| Compound | Symmetry | System | Method | Remark | Result |
|---|---|---|---|---|---|
| PaCl4 (101) surface | I41/amd, #141 | Cl termination above Cl and 2 Cl, from the bulk band edges | r2SCAN+rVV10 | - | surface ionization energy 5.9 eV |
| Rh2Sb on top of GaN(000-1) | - | - | r2SCAN | - | interface energy 1.28 J/m² |
| Ta3Nb2B6 | Cmmm, #65 | - | r2SCAN | - | nearest neighbours (B–B) 1.80 Å; nearest neighbours (Nb–B) 2.37 Å; nearest neighbours (Ta–B) 2.39 Å |
| As2Se2S | C2/m | Sm on As's site, site 4i at 0.29 0 0.87, in the growth that favours it most | r2SCAN+rVV10 with HSE06 band edges | further charges may be stable | formation energy with Fermi level at valence band top (charge 0) 0.66 eV; formation energy with Fermi level at valence band top (charge -2) 2.27 eV |
| Si2CO2 | Cmc21 | - | r2SCAN+rVV10 | - | formation energy -1.8 eV/atom |
| Rb2HgCdSb2 | P-6m2 | - | r2SCAN+rVV10 | - | bulk modulus 25 GPa |
| TbAl3(BO3)4 | R32, #155 | - | r2SCAN | - | field gradient Vzz (Al) -0.33 ×10²¹ V/m²; field gradient's asymmetry (Al) 0.64; quadrupole coupling size (Al) 1.17 MHz; highest NQR line (Al) 0.328 MHz |
| CdHgSn2Se2 | Pccm, #49 | SL with (m, n) = (1, 1) | AM05 | - | calculated band gap 0.0 eV |